1. rock-salt PbSe [Fm3̄m, no. 225]: rev-vdW-DF2 volume of the conventional unit cell 234.4 Å³, number of formula units Z 4
2. CuGeF₆ [P3̄, no. 147]: r2SCAN (remark: doubtful) volume of the conventional unit cell (Z = 3) 290.3 Å³, volume per atom 12.10 Å³
3. LiAlSe2 [I-42d]: PET-MAD-S 1.6 (machine-learned potential) volume of the conventional unit cell 371.8 Å³, number of atoms in the cell 16
4. PtAuAg2 [R-3m]: EAM (force field) volume of the conventional unit cell (hexagonal axes) 192.8 Å³, number of atoms in the cell 12
5. CsHS [P21/m]: r²SCAN+D3(BJ)-ATM volume of the conventional unit cell (Z = 2) 181.8 Å³
6. AlIn₂As₃ [I4̄m2, no. 119]: r2SCAN volume of the conventional unit cell 317.5 Å³, number of atoms in the cell 12
7. AgAl [R-3m]: PBE volume of the conventional unit cell (hexagonal axes) 102.5 Å³, number of formula units Z 3
8. cubic LaAlO3 [Pm-3m]: PBE+D3 volume of the conventional unit cell (5 atoms) 54.69 Å³
9. VTa₂C₃ [P3̄m1, no. 164]: PBEsol volume of the conventional unit cell 61.50 Å³, number of formula units Z 1
10. In₄Fe₈Y [I4/mmm, no. 139]: r2SCAN volume of the conventional unit cell 421.5 Å³, number of formula units Z 2
11. Be₄Ni₅Te [P4/nmm, no. 129]: r2SCAN volume of the conventional unit cell 227.6 Å³, number of atoms in the cell 20
12. Al₂CuIrSc₄ [R3̄m, no. 166]: SevenNet-0 (machine-learned potential) volume of the conventional unit cell (hexagonal axes, Z = 3) 441.2 Å³, volume per atom 18.38 Å³